Computed values

With DFT (r2SCAN), we obtain for WSn3S5Se3 (space group Cm) a volume of the unit cell of 594.1 Å³ and a number of formula units Z of 2.

Calculations on Au₂PdSn (space group No. 119) with r2SCAN+SOC yield a unit cell volume (8 atoms) of 141.8 Å³.

Calculations on ScNi3Ge2 (space group P63/mmc) with DFT (r2SCAN) yield a volume of the conventional unit cell of 161.8 Å³, a number of atoms in the cell of 12 and a volume per atom of 13.48 Å³.

With r2SCAN+rVV10, we obtain for ZnInGeAs₃ (space group No. 20) a volume of the unit cell of 579.8 Å³ and a number of atoms in the cell of 24.

Calculations on CoNi₂Ga (space group No. 123) with MACE-MPA-0 (machine-learned potential) yield a unit-cell volume (4 atoms) of 46.08 Å³.

With DFT-PBEsol, we obtain for TiTaGe2Si2 (space group C2) a cell volume of 178.7 Å³ and a number of atoms in the cell of 12.

Calculations on SnGeHf₂O₈ (space group No. 35) with PBE+rVV10L yield a unit cell volume of 283.9 Å³ and a number of formula units Z of 2.

Calculations on Mg₂PdSi₂ (space group No. 127) with DFT (r2SCAN) yield a unit cell volume (Z = 2) of 167.4 Å³.